DFT results

When LiMgH3 (R3c) is calculated with r²SCAN, the bulk modulus B is 41 GPa. We ran r2SCAN+U on BaFe2Nb2(PO4)6 (R3) and found that its energy above the hull (EAH) is 17 meV atom⁻¹ and its density is 3.49 g/cm3. When KNa2Au3SbP (R3m) (+1.6% biaxial strain in the (0001) plane) is calculated with r²SCAN, the lattice parameter a is 5.978 angstrom, the lattice parameter c is 19.76 angstrom, the density is 6.752 g/cm3, the mean nearest-neighbor separation is 2.745 angstrom, the shortest Sb–neighbor distance in the first coordination shell is 2.703 angstrom and the first-shell Sb bond distance (max.) is 2.703 angstrom. We ran r2SCAN shifted to the HSE06 gap on Rb2MoO4 (dirubidium molybdate) (Pnma) and found that its refractive index along the a axis at 589 nm is 1.77, its index of refraction along b at a wavelength of 589 nm is 1.76 and its refractive index n in the crystallographic c direction at λ = 589 nm is 1.75. When K3LiCr2Cl9 (P-3m1) is calculated with r2SCAN+U shifted to the HSE06 gap, the theoretical absorption onset energy minus bandgap is 0.03 eV, the photon energy at which the direct absorption coefficient reaches 10 μm⁻¹ is 0.69 eV, the optical absorption coefficient for vertical transitions at a wavelength of 589 nm is 1.8 per μm and the ideal solar conversion efficiency of a 0.5 micron thick PV cell without phonon-assisted absorption is 15.6 %. When WMoSi3C5 (R3m) is calculated with HSE, the near-Fermi-level density of states (DOS, window half-width ≈ 0.2 eV) is 0.233 states/eV per atom. When SrIrGe2 (Cmcm) is calculated with r²SCAN, the resistivity × MFP, worst axis is 30.4 ×10⁻¹⁶ Ω m². When CeFeSi-type GdTiGe is calculated with r²SCAN, the heat of formation is -0.8 eV/atom. We ran r2SCAN+rVV10 on Sn2GeTe3 (Immm) and found that its Fermi-level density of states g(EF) in the presence of SOC is 0.005 per eV per atom. When LaMg2Pd2Ga2 (R-3m) is calculated with r²SCAN, the Drude plasma frequency is 4.83 eV, the r.m.s. Fermi speed is 6.15 ×10⁵ m/s, the ρλ is 13.8 ×10⁻¹⁶ Ω m², the smallest principal plasma frequency is 3.48 eV, the largest principal plasma frequency is 5.37 eV and the resistivity scaling figure of merit ρλ for the best axis is 11.7 ×10⁻¹⁶ Ω m². When VFe2 (Immm) is calculated with r²SCAN (remark: doubtful), the lowest Γ-point phonon frequency excluding acoustic modes (imaginary reported as negative) is 232.9 cm-1. When C10H14N2O3 (P-1) is calculated with r2SCAN+rVV10 shifted to the HSE06 gap, the theoretical absorption onset energy minus bandgap is 0.02 eV, the photon energy at which the direct absorption coefficient reaches 10 μm⁻¹ is 3.01 eV, the optical absorption coefficient for vertical transitions at a wavelength of 589 nm is 0.00 per μm and the ideal solar conversion efficiency of a 0.5 micron thick PV cell without phonon-assisted absorption is 5.3 %.